Within r2SCAN+rVV10, Im-3m W(110) on Fd-3m Gd2Sn2O7(110) is found to have a smallest cross-interface atomic separation of 1.84 angstrom and a dipole potential step across the interface of 2.06 eV.
Cs2RbUCl6 (cesium rubidium uranium chloride) (Pmmn) was studied in r2SCAN+U, where its ΔHf equals -2.28 eV atom⁻¹.
A neutral Ca vacancy (site 2 of 2) in Ca3InN3 (Cmcm) (28-atom cell, from the pure elements) was studied in MACE-MPA-0 (machine-learned potential), where its E_form equals 5.39 eV.
CsLiPu2F8 (cesium lithium plutonium fluoride) (P2/m) was studied in DFT-r2SCAN, where its average volume per atom equals 17.2 A^3/atom.
A B atom occupying a Si site (B_{Si}) in a-Zr16.67Si16.67O66.67 (at.%) (site-averaged) was studied in DFT-HSE06 (remark: this method missed its lab check; a learned potential made the glass; only 1 of 6 sites gave a value), where its -1 → 0 charge transition level above the valence band top, atoms fixed in the relaxed structure of charge state -1 equals 0.06 eV and its vertical charge transition level below the CBM, charge -1 to 0 equals 5.55 eV.
Within DFT-r2SCAN, the Sr-Ni-Cu compound Sr2NiCu3 (Fmmm) is found to have an imaginary dielectric function ε2 (interband only) at 0.5 eV of 29, an imaginary dielectric function ε2 (interband only) at 0.75 eV of 20, an imaginary dielectric function ε2 (interband only) at 1 eV of 18, an imaginary dielectric function ε2 (interband only) at 1.25 eV of 16, an imaginary dielectric function ε2 (interband only) at 1.5 eV of 17 and an imaginary dielectric function ε2 (interband only) at 2 eV of 13.
Zr3HgC2Sb2 (R-3m) was studied in DFT-r2SCAN, where its ΔHf equals -0.70 eV atom⁻¹.
YSbSe3 (P21/m) was studied in r2SCAN+rVV10 (remark: without LO-TO splitting), where its ω_max(Γ) equals 219 cm⁻¹.
NiPd2Zn3 (P4/mmm) was studied in DFT-r2SCAN, where its mean Bader effective charge QB of Ni equals -0.25 e, its mean Bader effective charge QB of Pd equals -0.46 e and its mean Bader effective charge QB of Zn equals 0.39 e.
Within SevenNet-0 (machine-learned potential), HfTa2VC3 (R3m) is found to have a B0 of 231 GPa.
CaLa3Pt3 (R-3) was studied in DFT-r2SCAN, where its 3d-projected local density of states at the Fermi level per eV per calcium atom equals 0.37, its 5d-projected local density of states at the Fermi level per eV per lanthanum atom equals 0.95, its 4f-projected local density of states at the Fermi level per eV per lanthanum atom equals 0.087 and its 5d-projected local density of states at the Fermi level per eV per platinum atom equals 0.092.
Rb3Ba2UTe6 (rubidium barium uranium telluride) (C2/m) was studied in r2SCAN+rVV10, where its ΔE to next VB (same spin) equals 0.01 eV.
Within r2SCAN+rVV10, the Ga-Bi compound Ga3Bi5 (P-3m1) is found to have a ΔHf of 0.01 eV atom⁻¹.
Mn2Ti3W(PO4)6 (R3) was studied in DFT-HSE06, where its computed band gap Eg equals 1.08 eV.
BeAsP (Pna21) was studied in PET-OMAD-S (machine-learned potential), where its G_Hill equals 52.03 GPa, its polycrystalline Young's modulus (Hill) equals 126.3 GPa, its Hill-averaged Poisson ratio equals 0.214, its longitudinal acoustic velocity (polycrystalline average) equals 6.314 km s⁻¹, its shear sound speed (polycrystalline) equals 3.809 km s⁻¹ and its Debye temperature from elastic wave velocities equals 480.8 K.
Within DFT-r2SCAN, ScAlGe (scandium aluminum germanide) (Cmcm) is found to have a B0 of 96 GPa.
Within HSE06 with spin–orbit coupling, electrons in LaTaS4 (I41/amd) is found to have a (S²σ/τ)_max at T = 300 K of 3.7 ×10¹⁰ W/(m K² s), a (S²σ/τ)_max at T = 600 K of 10 ×10¹⁰ W/(m K² s) and a (S²σ/τ)_max at T = 900 K of 19 ×10¹⁰ W/(m K² s).
Within r2SCAN+rVV10, Ba4P2O (I4/mmm) is found to have a nearest-neighbour Ba–O distance of 2.55 angstrom and a nearest-neighbour Ba–P distance of 3.17 angstrom.
Rb4HCl2Br (P2/m) (uniaxially strained by +1% along [100]) was studied in DFT-r2SCAN, where its frequency of the lowest Γ-point optical mode (negative values denote imaginary frequencies) equals 36.26 cm⁻¹.
Within DFT-r2SCAN, the Fe-Pd-Au compound FePd8Au2 (C2/m) (remark: metallic, and in good metals electrons carry most of the heat) is found to have a B/G of 3.40, a vl of 4.38 km s⁻¹, a transverse speed of sound of 2.01 km s⁻¹, a mean sound speed of 2.27 km s⁻¹, a characteristic Debye temperature Θ of 273 K and a κph,min of 0.76 W m-1 K-1.
Within DFT-r2SCAN, NiTi2S4 (Cm) is found to have a N(EF) of 0.075 per eV per atom.
BiIn2Se4 (P4/nnc) was studied in r2SCAN+rVV10, where its average on-site force constant of Bi equals 83 N/m, its average on-site force constant of In equals 140 N/m and its average on-site force constant of Se equals 103 N/m.
the Y-Al compound Y3Al (P63/mmc) was studied in DFT-r2SCAN, where its principal component of the electric field gradient at the yttrium site equals 1.07 ×10²¹ V/m², its ηQ(Y) equals 0.41 and its principal component of the electric field gradient at the aluminum site equals -0.01 ×10²¹ V/m².
Within r2SCAN+rVV10, BaB4 (barium boride) (I4/mmm) is found to have a ΔHf of -0.42 eV atom⁻¹.